Ga4AsP3 (P-43m) / r²SCAN / one-dimensional root-mean-square displacement of phosphorus at 0 K: 4.6 pm / one-dimensional root-mean-square displacement of phosphorus at 300 K: 7.8 pm / one-dimensional root-mean-square displacement of gallium at 0 K: 4.2 pm / one-dimensional root-mean-square displacement of gallium at 300 K: 8.4 pm / one-dimensional root-mean-square displacement of arsenic at 0 K: 3.9 pm / one-dimensional root-mean-square displacement of arsenic at 300 K: 7.8 pm
Mg$_{3}$Nb$_{2}$O$_{8}$ (C2/m, No. 12) / r²SCAN / one-dimensional root-mean-square displacement of oxygen at 0 K: 5.5 pm / one-dimensional root-mean-square displacement of oxygen at 300 K: 8.0 pm / one-dimensional root-mean-square displacement of magnesium at 0 K: 5.0 pm / one-dimensional root-mean-square displacement of magnesium at 300 K: 7.4 pm / one-dimensional root-mean-square displacement of niobium at 0 K: 3.3 pm / one-dimensional root-mean-square displacement of niobium at 300 K: 6.4 pm
AsOSrZn (P-3m1, No. 164) / r²SCAN / one-dimensional root-mean-square displacement of strontium at 0 K: 4.0 pm / one-dimensional root-mean-square displacement of strontium at 300 K: 9.2 pm
Cu2ZnSiTe2S2 (C2) / r²SCAN / one-dimensional root-mean-square displacement of zinc at 0 K: 4.9 pm / one-dimensional root-mean-square displacement of zinc at 300 K: 11.3 pm / one-dimensional root-mean-square displacement of tellurium at 0 K: 3.8 pm / one-dimensional root-mean-square displacement of tellurium at 300 K: 9.3 pm